[optB88-vdW] tetragonal BaCaLa2Au intermetallic (P4/mmm): volume of the conventional unit cell = 201.7 Å³, number of formula units Z = 1
[HSE06] CdGaAsTe (R3m): unit-cell volume (hexagonal axes, 12 atoms) = 342.2 Å³, volume per atom = 28.51 Å³
[PBEsol] monoclinic Pd7Cu2 intermetallic (C2/m): cell volume V = 250.2 Å³, number of formula units Z = 2
[PBEsol] tetragonal Ge2SnSiN4 (I-4): cell volume V = 219.7 Å³, number of atoms in the cell = 16, volume per atom = 13.73 Å³
[PBEsol] tetragonal ZrNbO4 (zirconium niobium oxide) (I4_1md): unit cell volume (Z = 4) = 293.2 Å³
[HSE06] orthorhombic Ti2HfIr2CoAlGa (I2_12_12_1): unit cell volume (Z = 4) = 471.9 Å³
[PET-OMat-S (machine-learned potential)] CsScMnCl6 (P312): unit-cell volume (9 atoms) = 297.3 Å³
[r2SCAN] monoclinic La2HfO4 (lanthanum hafnium oxide) (C2/m): unit cell volume = 494.2 Å³, number of formula units Z = 4